Simulation summary

formula & space group & theory & result & experiment \\
\hline
AgAlHg2Se4 & I-42m, tetragonal & r2SCAN+rVV10 & gap slope with pressure 41.9 meV/GPa; theoretical gap slope with log volume -2.39 eV; theoretical least direct gap slope with log volume -2.39 eV; hydrostatic bulk modulus 57.1 GPa & - \\
Ba2Bi2O2S3 & C2/m, monoclinic & r2SCAN+rVV10 & gap slope with pressure -23.7 meV/GPa; theoretical gap slope with log volume 1.09 eV; theoretical least direct gap slope with log volume 0.10 eV; hydrostatic bulk modulus 46.1 GPa & - \\
ordered InTe0.5Se0.5 & P-6m2, hexagonal & r2SCAN+rVV10 & gap slope with pressure 0.3 meV/GPa; theoretical gap slope with log volume -0.01 eV; theoretical least direct gap slope with log volume -0.01 eV; hydrostatic bulk modulus 23.4 GPa & - \\
BaO6PdPt & P312, trigonal & r²SCAN & gap slope with pressure -2.4 meV/GPa; theoretical gap slope with log volume 0.22 eV; theoretical least direct gap slope with log volume 0.08 eV; log moment slope with log volume 0.31; hydrostatic bulk modulus 89.1 GPa & - \\
O2Si & Ibam, orthorhombic & r²SCAN & gap slope with pressure 98.6 meV/GPa; theoretical gap slope with log volume -2.86 eV; theoretical least direct gap slope with log volume -2.09 eV; hydrostatic bulk modulus 29.0 GPa & O2Si (α-quartz): bulk modulus = 37.8 GPa (298 K, adiabatic, isotropic average) \\
F7V2 & C2/c, monoclinic & r2SCAN+U & gap slope with pressure -23.5 meV/GPa; theoretical gap slope with log volume 0.22 eV; theoretical least direct gap slope with log volume 0.47 eV; log moment slope with log volume 0.01; hydrostatic bulk modulus 9.4 GPa & - \\
Fe(TeO3)F & P21/c & r2SCAN+U & gap slope with pressure -15.0 meV/GPa; theoretical gap slope with log volume 0.94 eV; theoretical least direct gap slope with log volume 0.90 eV; log moment slope with log volume 0.04; hydrostatic bulk modulus 62.5 GPa & - \\
Gd3MnGaS7 & P63 & r²SCAN & gap slope with pressure -14.8 meV/GPa; theoretical gap slope with log volume 0.92 eV; theoretical least direct gap slope with log volume 0.81 eV; log moment slope with log volume 0.04; hydrostatic bulk modulus 62.1 GPa & - \\
Li2C2N8·2H2O & P-1, triclinic & r2SCAN+rVV10 & gap slope with pressure -16.0 meV/GPa; theoretical gap slope with log volume 0.42 eV; theoretical least direct gap slope with log volume -0.59 eV; hydrostatic bulk modulus 26.5 GPa & - \\
thiospinel FeIn2S4 & - & r²SCAN & gap slope with pressure -29.3 meV/GPa; theoretical gap slope with log volume 2.26 eV; theoretical least direct gap slope with log volume 2.26 eV; log moment slope with log volume 0.11; hydrostatic bulk modulus 77.0 GPa & - \\
AlF5In2 & C2/c, monoclinic & r2SCAN+rVV10 & gap slope with pressure -195 meV/GPa; theoretical gap slope with log volume 4.70 eV; theoretical least direct gap slope with log volume 3.68 eV; hydrostatic bulk modulus 24.1 GPa & - \\
scheelite-type BiF4Li & - & r²SCAN & gap slope with pressure 15.0 meV/GPa; theoretical gap slope with log volume -1.16 eV; theoretical least direct gap slope with log volume -0.83 eV; hydrostatic bulk modulus 77.3 GPa & - \\